orthorhombic Pd6Ag5Al (Cmmm) by r²SCAN -> mean Bader charge (Pd) -0.38 e, mean Bader charge (Ag) 0.09 e, mean Bader charge (Al) 1.82 e
cubic Laves phase NbCr2 by optB86b-vdW -> formation energy 0.0 eV per atom [lab value: formation enthalpy -5 kcal/mol (298 K)]
zircon-type ZrSiO4, phosphorus–lanthanum defect pair (PSi–LaZr) by PBE0 -> transition level above valence band (+1/0) 0.63 eV, transition level above valence band (0/-2) 6.20 eV
tetragonal LaFeCoSi2 (I-4m2) by r²SCAN -> bulk modulus 91 GPa
Al_Si substitutional impurity at the PtSi(110)∥Si(111) interface, 1.3×10¹⁴ per cm² by r²SCAN (remark: an idealized interface; this method failed its lab check) -> electron barrier 0.45 eV, hole barrier 0.32 eV
GdV0.75Ti0.25O3 (Pnma), random alloy by HSE06 -> computed band gap 1.2 eV
tetragonal VCrNi8 (P4/m) by SevenNet-0 (machine-learned potential) -> lowest optical phonon at the zone centre (negative if imaginary) 135.0 cm⁻¹
triclinic K2U3O8(IO3)4 (P-1) by r²SCAN -> energy above hull 0.0 meV/atom, cohesive energy 4.54 eV/atom, density 5.54 g/cm³, formation energy with spin-orbit coupling -1.789 eV/atom
hexagonal Ti6Cr6Ge3SiSb2 (P-6), double counting: fixed, bands: pbesol, kelvin: 600 by PBEsol+DMFT at 600 K with a fixed double counting, paramagnetic -> paramagnet's gap by DMFT 0.0 eV, mass enhancement by DMFT 2.93, electronic heat capacity coefficient γ by DMFT, per formula unit 207.0 mJ/(mol K²), lasting local moment by DMFT 1.81 μB, instantaneous local moment by DMFT 2.7 μB
monoclinic CaHPO3·H2O (P21/c) by r2SCAN+rVV10 -> mean Bader basin volume (Ca) 11.8 Å³, mean Bader basin volume (H) 4.3 Å³, mean Bader basin volume (P) 3.6 Å³, mean Bader basin volume (O) 16.2 Å³
trigonal Pt3Ag2 (P-3m1) by r²SCAN -> unscreened plasma energy of free electrons 6.88 eV, least unscreened plasma energy over polarisations 4.33 eV, plasmonic quality −ε1/ε2 at 633 nm 0.81, sunlight absorbed by an opaque piece 28 %, daylight through a 10 nm film 29 %, width of hyperbolic range 0.00 eV
monoclinic Ca2Hf3O8 (C2/m) by r2SCAN0 -> computed band gap 7.0 eV
monoclinic Ca2Pt2Al (C2/c), (100) surface, top layer Ca, then Pt by r²SCAN -> outer atoms move out from slab middle (Ca) 0.21 Å
hexagonal K3NaOs2O9 (P63/mmc) by r²SCAN -> nearest neighbours (Os–O) 1.78 Å, nearest neighbours (Na–O) 2.29 Å, nearest neighbours (K–O) 2.90 Å
tetragonal BaAgAuGe2 (I-4m2) by r²SCAN -> shear modulus 34.7 GPa, Young's modulus 89.2 GPa, Poisson ratio 0.28, density 8.54 g/cm³, hydrostatic bulk modulus 68.9 GPa, universal anisotropy index 0.33
monoclinic molybdenum trioxide (Pc) by r2SCAN+rVV10 and r2SCAN -> electron Frohlich coupling 2.58, electron polaron binding 182 meV, electron polaron mass 2.5 m_e, hole Frohlich coupling 4.30, hole polaron binding 309 meV, mean longitudinal polar phonon 71 meV
orthorhombic MgHf5Pd6 (Immm) by r²SCAN -> interband ε2 (0.5 eV) 107, interband ε2 (0.75 eV) 54, interband ε2 (1 eV) 33, interband ε2 (1.25 eV) 20, interband ε2 (1.5 eV) 14, interband ε2 (2 eV) 8.6
cubic K2CdPdF6 (Fm-3m) by r²SCAN -> energy above hull 40 meV/atom, cohesive energy 3.59 eV/atom, density 4.18 g/cm³
triclinic Ca2Mg(PO4)2·2H2O (P-1), fluorine at the oxygen position (FO), site 2i at 0.07 0.95 0.28 by r2SCAN with HSE06 band edges -> transition level above valence band (+1/-1) 4.39 eV, transition level below conduction band (+1/-1) 3.09 eV
rhombohedral Li2PbGeCl6 (R3) by r2SCAN+rVV10 -> energy above hull 42 meV/atom, cohesive energy 3.36 eV/atom, density 3.56 g/cm³, formation energy with spin-orbit coupling -1.505 eV/atom
triclinic C16H11NO (P-1) by HSE06 -> computed least direct gap 2.90 eV, computed band gap with spin-orbit coupling 2.87 eV
monoclinic Li2PbZnO4 (P2/m) by r²SCAN -> electron density of states mass 0.39 m_e, effective density of conduction states at 300 K 6e+18 per cm³, distance to the next conduction band 3.98 eV, hole mass 1.8 m_e, hole density of states mass 4.2 m_e, effective density of valence states at 300 K 2.2e+20 per cm³
orthorhombic Pt6Cu5B (Immm) by r²SCAN -> permittivity at 633 nm (ε1) -5.1, permittivity at 633 nm (ε2) 23
monoclinic BiCo2F9 (C2) by HSE06 -> electronic permittivity 2.91, refractive index 1.71, birefringence 0.096, reflectance below the gap 0.068, electronic polarisability 15.3 Å³ per formula unit